| Compound | Space group | Case | Functional | Remark | Result | lab value |
|---|---|---|---|---|---|---|
| trigonal Cs2PtC2 (cesium platinum carbide) | P-3m1 | substitutional boron impurity at the carbon site (BC) | r²SCAN with HSE06 band edges | further charges may be stable | ZPL position for hole capture by a center of charge -1 1.01 eV; E_rel (h⁺ capture at q = -1) 0.20 eV; photoluminescence peak energy for radiative recombination of a valence-band hole with the defect in charge state -1 0.82 eV; spectral width of the emission at T = 300 K (h⁺ capture, initial q = -1) 0.24 eV | - |
| YBi3O6 | R-3 | - | r²SCAN | - | ΔH_f -1.86 eV atom⁻¹ | - |
| CoGeTe | Pbca | - | r²SCAN | - | stiffness coefficient c44 78.3 GPa; stiffness coefficient c55 73.2 GPa; stiffness coefficient c66 94.4 GPa | - |
| monoclinic FeCrP2O8 | P21/m | - | r²SCAN+U | without LO-TO splitting | highest phonon wavenumber at q = 0 (without LO–TO splitting) 1239 1/cm | - |
| orthorhombic Y2NiGe4 (yttrium nickel germanide) | Amm2 | - | r²SCAN | - | reflectance at a wavelength of 450 nm 48 %; reflectance at a wavelength of 550 nm 51 %; reflectance at a wavelength of 633 nm 50 %; reflectance at a wavelength of 650 nm 50 % | - |
| hexagonal La3RhZn3Ge2 (lanthanum rhodium zinc germanide) | P-62m | - | r²SCAN | - | ΔH_f -0.74 eV atom⁻¹ | - |
| tetragonal Ti-Ta-Nb compound TiTa5Nb4 | P4/mmm | - | r²SCAN | - | magnitude of the Ti spin magnetic moment with spin-orbit coupling 0.83 μB | - |
| LuPdSi | P63/mmc | - | r²SCAN | - | calculated bandgap energy 0.00 eV | - |
| tetragonal carbon diselenide | P42/mnm | at 1.5 GPa | r²SCAN+D3(BJ) | - | calculated E_g (direct) 2.044 eV | - |
| orthorhombic Y4Se3SCl4 | Fmm2 | - | HSE06+D3(BJ) | without LO-TO splitting | highest phonon wavenumber at q = 0 (without LO–TO splitting) 291 1/cm | - |
| B32 GaLi | - | - | r²SCAN | Its bands change steeply within kT of the Fermi level, as in a semimetal, so the values depend strongly on where the functional puts the bands' edges | median phonon energy weighted by contribution to the resistivity at 77 K 9.9 meV | - |
| orthorhombic scandium(III) sulfide | Pnma | at 600 K | r²SCAN | - | cubic-to-harmonic force ratio in percent at classical thermal displacements 24; 4ph percentage of the scattering rate of heat-carrying modes 14; 100 × κ_C/(κ_P + κ_C) 43 | - |
| trigonal Rb3SrCa2Cl9 (rubidium strontium calcium chloride) | P-3m1 | - | r²SCAN+rVV10 | - | average partial charge on rubidium by Bader partitioning 0.91 e; average partial charge on strontium by Bader partitioning 1.60 e; average partial charge on calcium by Bader partitioning 1.58 e; average partial charge on chlorine by Bader partitioning -0.83 e | - |
| LaCuZnP2 | P3m1 | (10-12) surface, ending in P over Zn, from the bulk band edges | r²SCAN | - | VBM depth below vacuum 4.10 eV | - |
| Zr2Si3C5 | I-4m2 | - | rev-vdW-DF2 | - | density of states N(E) averaged over approximately E_F ± 0.2 eV 0.107 states/eV per atom | - |
| orthorhombic potassium triselenide | Cmc21 | - | r²SCAN and r²SCAN+rVV10 | signs depend on the cell's orientation | lattice-mediated part of the Pockels coefficient r33 5.87 pm/V; lattice-mediated part of the Pockels coefficient r51 5.18 pm/V; lattice-mediated part of the Pockels coefficient r13 5.26 pm/V; lattice-mediated part of the Pockels coefficient r23 0.64 pm/V; lattice-mediated part of the Pockels coefficient r42 1.34 pm/V | - |
| monoclinic NaAl2WO6 (sodium aluminum tungsten oxide) | C2/c | - | r²SCAN+U | - | E_hull 75 meV/atom; density ρ 5.16 g/cm3 | - |
| Mn2Pb | P63/mmc | - | PBEsol+DMFT | - | calculated bandgap energy 0.00 eV | - |
| rhombohedral Sc-Hf-Ni compound ScHf2Ni9 | R-3m | - | r²SCAN | - | modulus of the hafnium nuclear quadrupole coupling e²Qq/h 464 MHz; highest-frequency Hf NQR line 99.4 MHz | - |
| delafossite cuprous chromite | - | - | HSE06+D3 | - | calculated bandgap energy 3.33 eV | band gap 3.2 eV |
| In36.2Hf3.1O60.6 glass | - | - | r²SCAN | a learned potential made the glass | DC dielectric constant 17.102 | - |
| orthorhombic Y-Co-Bi compound Y6CoBi2 | Imm2 | - | r²SCAN | - | density ρ 6.61 g/cm3; formation energy ΔE_cp relative to the most competing phases 14 meV/atom; cohesive energy 4.33 eV atom⁻¹; DOS at E_F 0.45 per eV per atom | - |
| tetragonal AuCsCl3 perovskite | I4/mmm | hole carriers | r²SCAN+SOC | The undoped crystal's own electrons and holes change the coefficient by 10 μV/K or more up to 10¹⁸ per cm³ at 600 K and up to 10¹⁹ at 900 K, and the second set's often at heavier doping and lower temperature too. Those values, of which some even have their sign reversed, hang on the gap, and on giving electrons and holes the same relaxation time. r2SCAN usually makes a gap too narrow. HSE06 gives these bands a gap of 0.94 eV | S at carrier concentration 1e+18 cm⁻³ and T = 300 K 484 uV/K; S at carrier concentration 1e+19 cm⁻³ and T = 300 K 289 uV/K; S at carrier concentration 1e+20 cm⁻³ and T = 300 K 123 uV/K; S at carrier concentration 1e+21 cm⁻³ and T = 300 K 32 uV/K | - |
| InSn4Se5 | Immm | - | r²SCAN+rVV10 | - | ΔH_f -0.45 eV atom⁻¹ | - |
| orthorhombic Na2KAsO4 | Pmn21 | - | r²SCAN shifted to the HSE06 gap | - | optical absorption edge at 1 μm⁻¹ (direct transitions only) 6.05 eV; calculated absorption onset relative to the band gap 0.60 eV; optical absorption edge at 10 μm⁻¹ (direct transitions only) 6.46 eV; direct contribution to the absorption coefficient at 589 nm 0.00 per μm; ideal solar conversion efficiency of a 0.5 micron thick PV cell without phonon-assisted absorption 0.0 % | - |
| orthorhombic Ba2MgSb2 (barium magnesium antimonide) | Cmc21 | - | r²SCAN | - | Kurtz–Perry effective second-harmonic generation coefficient d_KP 6.02 pm/V; maximum SHG coefficient d for parallel pump and harmonic polarizations 9.38 pm/V; Miller's delta 0.013 pm/V | - |
| Pn-3m Cu2O (110)/Fm-3m PbS (110) stack | - | - | r²SCAN+rVV10 | - | work of separation 1.58 J/m2; shortest interatomic distance across the interface 2.12 Å; potential step due to the interface dipole 0.321 eV | - |
| MgAg4As2 | R-3m | - | r²SCAN | - | cell length a 4.580 Å; cell length c 21.32 Å; density ρ 7.789 g/cm3; average nearest-neighbor distance 2.747 Å | - |
| tetragonal Ag2GaAlSe4 (silver gallium aluminum selenide) | I-4 | substitutional nickel impurity at the gallium site (NiGa), in the growth that favours it most | r²SCAN+rVV10 with HSE06 band edges | - | energy of defect formation with the Fermi level at the gap centre 0.75 eV | - |
| orthorhombic barium thiosilicate | Pnma | hole carriers | HSE06+SOC | - | S at carrier concentration 1e+18 cm⁻³ and T = 600 K 740 uV/K; S at carrier concentration 1e+19 cm⁻³ and T = 600 K 542 uV/K; S at carrier concentration 1e+20 cm⁻³ and T = 600 K 344 uV/K; S at carrier concentration 1e+21 cm⁻³ and T = 600 K 148 uV/K | - |
| orthorhombic Ba-Mg-Ag compound Ba4MgAg3 | Pmm2 | neutral missing magnesium atom (VMg) | r²SCAN | - | vacancy-induced Δμ_tot 0.38 μB | - |
| Na2Sc(CO3)(PO4) | P21/m | - | an optimally tuned hybrid | - | calculated bandgap energy 9.14 eV | - |